At the HSE06 level, a vacancy of Zn next to interstitial H in ZnTe in F-43m shows an ε(-1/0) − E_v of 0.16 eV and an E_c − ε(-1/0) of 2.07 eV. At the r²SCAN level, HfZr3Rh4 in P4/mmm shows a resistivity × MFP, worst axis of 8.25 ×10⁻¹⁶ Ω m². At the r²SCAN level, La2Mn2C2N in C2/m shows an average Bader charge of La of 1.56 e, an average Bader charge of Mn of 0.90 e, an average Bader charge of C of -1.64 e and an average Bader charge of N of -1.64 e. At the r²SCAN level, the (310) surface of Ba3Nb4O12 in Im-3m shows a γ_surf of 1.23 J/m².